DFT results

tetragonal TiBa3S5 (I4/mcm), aluminum substituting for titanium; r2SCAN+rVV10 with HSE06 band edges (remark: further charges may be stable); no. of unpaired electrons for defect charge 0 1; no. of unpaired electrons for defect charge -1 0.00